DFT results

We ran DFT-PBEsol on monoclinic Y$_{2}$NiIn in P2$_{1}$/m and found that its unit cell volume is 177.4 Å³ and its number of formula units Z is 2.
When orthorhombic AgCuAu$_{2}$Sn$_{2}$ in Cmcm is calculated with DFT-PBE, the cell volume V is 478.1 Å³ and the number of formula units Z is 4.
We ran DFT-r2SCAN on cubic PdZnAs in F$\bar{4}$3m and found that its unit-cell volume is 208.9 Å³ and its number of atoms in the cell is 12.
We ran PET-OMAD-S (machine-learned potential) on tetragonal PdCuZn$_{2}$ in P4/mmm (remark: doubtful: it relaxed to a cell whose proportions differ from the given one's by over 8%) and found that its volume of the conventional unit cell (4 atoms) is 52.15 Å³ and its volume per atom is 13.04 Å³.
When MnCo3 in P63/mmc is calculated with PET-OMat-S (machine-learned potential) (remark: doubtful: it relaxed to a cell whose proportions differ from the given one's by over 8%), the cell volume is 82.13 Å³ and the number of atoms in the cell is 8.
We ran DFT-PBEsol on YB2C2 in P4/mbm and found that its cell volume (10 atoms) is 99.11 Å³.
When monoclinic SnGeS$_{3}$ in P2$_{1}$/c is calculated with r2SCAN+rVV10, the unit cell volume (20 atoms) is 490.0 Å³.
We ran PBE+D3(BJ) on rhombohedral CdSnS$_{3}$ in R3m and found that its volume of the unit cell (hexagonal axes) is 323.7 Å³ and its number of formula units Z is 3.
We ran DFT-r2SCAN on tetragonal PtSO$_{4}$ in I$\bar{4}$ and found that its unit-cell volume is 146.5 Å³ and its number of atoms in the cell is 12.
We ran DFT-r2SCAN on trigonal Li$_{5}$Zr$_{2}$N$_{4}$ in P$\bar{3}$m1 and found that its unit cell volume (11 atoms) is 103.8 Å³ and its volume per atom is 9.440 Å³.
We ran PBE+D3(BJ) on monoclinic Re$_{4}$S$_{5}$Se$_{3}$ in Pm and found that its unit cell volume is 219.6 Å³ and its number of formula units Z is 1.
When In2SnS in I-42d is calculated with DFT-r2SCAN, the unit cell volume (16 atoms) is 496.9 Å³ and the volume per atom is 31.06 Å³.